First-principles data

Crystal  Space group  Method  Result
ZrTi3N4  Cmmm, No. 65  r²SCAN  interband ε2 (0.5 eV) 37; interband ε2 (0.75 eV) 9.3; interband ε2 (1 eV) 5.0; interband ε2 (1.25 eV) 4.0; interband ε2 (1.5 eV) 2.7; interband ε2 (2 eV) 1.8
ScMg4Cu5  P4/mmm  r²SCAN  interband ε2 (3 eV) 6.7; interband ε2 (5 eV) 3.8
SrMg5Al2  Immm, No. 71  r²SCAN  interband ε2 (3 eV) 9.6; interband ε2 (5 eV) 1.6
ErPt4In  F-43m, No. 216  r²SCAN  interband ε2 (0.5 eV) 98; interband ε2 (0.75 eV) 31; interband ε2 (1 eV) 29; interband ε2 (1.25 eV) 24; interband ε2 (1.5 eV) 33; interband ε2 (2 eV) 26
rock-salt LaTe  -  r2SCAN+rVV10  interband ε2 (3 eV) 1.7; interband ε2 (5 eV) 9.5
Rh2MoIn  P4/mmm  r²SCAN  interband ε2 (3 eV) 20; interband ε2 (5 eV) 9.5
Zr3Rh2PdZnIn2  Amm2  r²SCAN  interband ε2 (0.5 eV) 74; interband ε2 (0.75 eV) 33; interband ε2 (1 eV) 30; interband ε2 (1.25 eV) 21; interband ε2 (1.5 eV) 21; interband ε2 (2 eV) 24
La2Ni4PdSi3  P-4m2, No. 115  r²SCAN  interband ε2 (3 eV) 9.8; interband ε2 (5 eV) 8.5
BiTeSe4  P2/m, No. 10  r2SCAN+rVV10  interband ε2 (0.5 eV) 11; interband ε2 (0.75 eV) 7.1; interband ε2 (1 eV) 5.1; interband ε2 (1.25 eV) 4.3; interband ε2 (1.5 eV) 4.9; interband ε2 (2 eV) 15
Nb2RhTe4  C2/m, No. 12  r²SCAN  interband ε2 (3 eV) 15; interband ε2 (5 eV) 9.7
CoRu4Ir4  I4/mmm, No. 139  r²SCAN  interband ε2 (3 eV) 22; interband ε2 (5 eV) 6.0
RhPt6Cu5  Immm, No. 71  r²SCAN  interband ε2 (0.5 eV) 188; interband ε2 (0.75 eV) 112; interband ε2 (1 eV) 67; interband ε2 (1.25 eV) 46; interband ε2 (1.5 eV) 34; interband ε2 (2 eV) 20
ZrRu5Al4  P4/mmm  r²SCAN  interband ε2 (3 eV) 13; interband ε2 (5 eV) 8.4
Zr3Cu4Ga2  C2/m, No. 12  r²SCAN  interband ε2 (0.5 eV) 73; interband ε2 (0.75 eV) 48; interband ε2 (1 eV) 38; interband ε2 (1.25 eV) 26; interband ε2 (1.5 eV) 22; interband ε2 (2 eV) 15
La2SeCl2  R-3m  r2SCAN+rVV10  interband ε2 (0.5 eV) 5.2; interband ε2 (0.75 eV) 1.8; interband ε2 (1 eV) 1.1; interband ε2 (1.25 eV) 3.0; interband ε2 (1.5 eV) 4.8; interband ε2 (2 eV) 7.3
LaMgCu2  Pmmn, No. 59  r²SCAN  interband ε2 (0.5 eV) 60; interband ε2 (0.75 eV) 48; interband ε2 (1 eV) 31; interband ε2 (1.25 eV) 25; interband ε2 (1.5 eV) 21; interband ε2 (2 eV) 14
HfZr2C3  C2/m, No. 12  r²SCAN  interband ε2 (0.5 eV) 30; interband ε2 (0.75 eV) 31; interband ε2 (1 eV) 25; interband ε2 (1.25 eV) 20; interband ε2 (1.5 eV) 17; interband ε2 (2 eV) 15
Zr7Ag  Fm-3m  r²SCAN  interband ε2 (0.5 eV) 114; interband ε2 (0.75 eV) 67; interband ε2 (1 eV) 46; interband ε2 (1.25 eV) 40; interband ε2 (1.5 eV) 30; interband ε2 (2 eV) 14
Ca2AuZnN  P2_1/m, No. 11  r²SCAN  interband ε2 (0.5 eV) 21; interband ε2 (0.75 eV) 16; interband ε2 (1 eV) 10; interband ε2 (1.25 eV) 12; interband ε2 (1.5 eV) 9.0; interband ε2 (2 eV) 5.8
LiMgPtAl  F-43m  r²SCAN  interband ε2 (0.5 eV) 27; interband ε2 (0.75 eV) 33; interband ε2 (1 eV) 17; interband ε2 (1.25 eV) 9.4; interband ε2 (1.5 eV) 5.2; interband ε2 (2 eV) 2.5
Zr5Bi3P  P6_3/mcm, No. 193  r²SCAN  interband ε2 (3 eV) 12; interband ε2 (5 eV) 12
Ca2Rh4Ge3Sb  P-4m2, No. 115  r²SCAN  interband ε2 (3 eV) 7.5; interband ε2 (5 eV) 7.0
Cu2ZnIn  P4/mmm  r²SCAN  interband ε2 (0.5 eV) 11; interband ε2 (0.75 eV) 5.7; interband ε2 (1 eV) 5.9; interband ε2 (1.25 eV) 18; interband ε2 (1.5 eV) 38; interband ε2 (2 eV) 33
CaMg4Pd  Pmma  r²SCAN  interband ε2 (3 eV) 3.7; interband ε2 (5 eV) 2.5
In5Se  C2/m  r²SCAN  interband ε2 (0.5 eV) 51; interband ε2 (0.75 eV) 61; interband ε2 (1 eV) 60; interband ε2 (1.25 eV) 51; interband ε2 (1.5 eV) 36; interband ε2 (2 eV) 24
Sc2Ni3Al5  Cmc2_1, No. 36  r²SCAN  interband ε2 (0.5 eV) 88; interband ε2 (0.75 eV) 52; interband ε2 (1 eV) 36; interband ε2 (1.25 eV) 24; interband ε2 (1.5 eV) 22; interband ε2 (2 eV) 20
Zr3Zn5  Amm2, No. 38  r²SCAN  interband ε2 (0.5 eV) 34; interband ε2 (0.75 eV) 39; interband ε2 (1 eV) 45; interband ε2 (1.25 eV) 39; interband ε2 (1.5 eV) 29; interband ε2 (2 eV) 22
SrAg2Au  Cmcm  r²SCAN  interband ε2 (3 eV) 4.6; interband ε2 (5 eV) 4.2
CoPdGa2  P4/mmm, No. 123  r²SCAN  interband ε2 (3 eV) 11; interband ε2 (5 eV) 8.8
BaPt2  Fd-3m, No. 227  r²SCAN  interband ε2 (3 eV) 8.8; interband ε2 (5 eV) 8.1
YCr2Si2C  P4/mmm, No. 123  r²SCAN  interband ε2 (3 eV) 14; interband ε2 (5 eV) 11
NbAuGaAl  Pmmm, No. 47  r²SCAN  interband ε2 (0.5 eV) 26; interband ε2 (0.75 eV) 20; interband ε2 (1 eV) 15; interband ε2 (1.25 eV) 14; interband ε2 (1.5 eV) 14; interband ε2 (2 eV) 17